When SrCu2As2 (No. 139) is calculated with r2SCAN meta-GGA, the volume is 19.0 Å³ per atom. We ran r²SCAN+rVV10 on NaBi2 (No. 12) and found that its volume is 33.2 Å³ per atom.